Calculated properties

r²SCAN+U shifted to the HSE06 gap run on MgMnO2 (No. 59) finished: a-axis refractive index at 589 nm = 1.91, nb(589 nm) = 1.95, n (E ∥ c, λ = 589 nm) = 1.92
r²SCAN+rVV10 run on Mn(O2)F4 (No. 2) (remark: has imaginary modes; may be too low, without LO-TO splitting) finished: ω_max = 1642 cm⁻¹
r²SCAN+U run on RbAgPuBr6 (No. 163) finished: E_above_hull = 25 meV atom⁻¹, theoretical density = 4.35 g/cm^3
r²SCAN+rVV10 run on K2(NO3)(N3) (No. 31) finished: G = 17 GPa, elastic modulus = 42 GPa
HSE06+SOC run on ZnGa2GeN4 (No. 121), positive charge carriers (holes) finished: (PF/τ)_max (300 K) = 21 ×10¹⁰ W/(m K² s), (PF/τ)_max (600 K) = 60 ×10¹⁰ W/(m K² s), (PF/τ)_max (900 K) = 95 ×10¹⁰ W/(m K² s)
r2SCAN run on Y3Ni2 (No. 148) finished: real part of the dielectric function at 633 nm = -4.3, imaginary permittivity ε″ at 633 nm = 20
r2SCAN run on V4CrNi (P4/mmm) finished: number of 3d electrons per vanadium atom in filled states = 3.9, occupied V 3d band centre relative to EF = -1.82 eV, number of 3d electrons per chromium atom in filled states = 5.3, occupied Cr 3d band centre relative to EF = -1.66 eV, number of 3d electrons per nickel atom in filled states = 8.8, occupied Ni 3d band centre relative to EF = -2.64 eV
r2SCAN run on Hf3NiRh2Ga3 (No. 189) finished: Ga quadrupolar coupling magnitude = 19.2 MHz, highest ν_NQR(Ga) = 10.6 MHz